Computed values

Formula, Symmetry, System, Method, Remark, Result
La5Nb2O12, C2/m, -, DFT (r2SCAN), -, E_hull 13 meV/atom; atomisation energy per atom 7.03 eV atom⁻¹; mass per unit volume 5.99 g/cm³
"R-3c AlF3(0001) on R-3c Ga2O3(0001), fit 3", -, -, r2SCAN+rVV10 with HSE06 band edges, -, VBO (AlF3 − Ga2O3) -3.31 eV; CBO (AlF3 − Ga2O3) 2.80 eV
yttrium oxysulphate (Y2O2(SO4)), "C2/c, monoclinic", -, DFT (r2SCAN), -, "single-axis rms displacement u_rms (Y, 298 K) 0.071 Å; single-axis rms displacement u_rms (S, 298 K) 0.070 Å; single-axis rms displacement u_rms (O, 298 K) 0.090 Å"
NbRuIrCo, Pmmm, -, SCAN, -, volume per atom 13.6 Å^3/atom
Ni2Si on GaN(000-1), -, -, DFT (r2SCAN), -, interfacial energy 2.12 J m-2
ReHo3O7, "C2221, orthorhombic", -, DFT (r2SCAN), -, spacing between the uppermost valence band and the next one of like spin 0.20 eV
K2Se3(110)/RbHoSe2(0001) junction, -, -, r2SCAN+rVV10, -, separation work 0.535 J m-2; shortest interatomic distance across the interface 3.12 Å; interface dipole barrier 2.04 eV
Pb2Sn2SeTe3, "P3m1, trigonal", -, rev-vdW-DF2, -, volume per atom 39.7 Å^3/atom
shandite-type Tl2Pd3S2, -, -, DFT (r2SCAN), -, electron-phonon coupling strength 0.44; relative contribution of the three lowest phonon branches to λ 31 %; Tc 0.27 K; anisotropic superconducting transition temperature 0.34 K; McMillan superconducting critical temperature 0.34 K; Allen-Dynes superconducting critical temperature 0.34 K
Tm2Ti2O7, Fd-3m, "interstitial Tm, in the growth that favours it most", r2SCAN with HSE06 band edges, further charges may be stable, formation energy ΔEf with the Fermi level at the center of the bandgap 1.69 eV
AlBi2Se4Br, "C2/m, monoclinic", -, r2SCAN+rVV10 shifted to the HSE06 gap, -, long-wavelength limit of the optical refractive index n∞ 3.17; high-frequency dielectric constant ε∞ 10.0; index of refraction at 589 nm 3.70; Δn (long-wavelength limit) 0.233; birefringence Δn at 589 nm 0.410; photon energy hν at the 1 per micron onset of direct absorption 2.21 eV
a-BO1.09N0.27/single-layer MoS2 interface, -, -, r2SCAN with hybrid band edges, a learned potential made the glass; this method failed its lab check, CBO (BO1.09N0.27 − MoS2) 3.092 eV; VBO (MoS2 − BO1.09N0.27) 3.188 eV